{"compound": "Fe1 Na1 O2", "space_group": "#186", "method": "r2SCAN+U", "magnetic moment per formula unit [μB]": 0.00}